{"formula": "Fe2RhPd", "sg": "P4/mmm, No. 123", "xc": "r²SCAN", "ħω_p [eV]": 5.81, "Fermi-surface rms average of v_F [×10⁵ m/s]": 5.91, "product of electrical resistivity ρ and carrier mean free path λ [×10⁻¹⁶ Ω m²]": 11.2, "minimum plasma frequency [eV]": 5.77, "maximum plasma energy ħω_p [eV]": 5.89, "ρ × λ (best axis) [×10⁻¹⁶ Ω m²]": 10.2}